First-principles data

YAl2Si2 (P-3m1) by r²SCAN → unit cell volume 99.90 Å³, number of atoms in the cell 5, volume per atom 19.98 Å³
NbW3 (Immm) by PBEsol → volume of the conventional unit cell (8 atoms) 128.5 Å³, volume per atom 16.06 Å³
Li2MnSe2 (Fdd2) by r²SCAN+rVV10 → conventional cell volume 833.6 Å³, number of atoms in the cell 40, volume per atom 20.84 Å³
TmCu2Ge2 (I4/mmm) by r²SCAN → unit cell volume (Z = 2) 163.1 Å³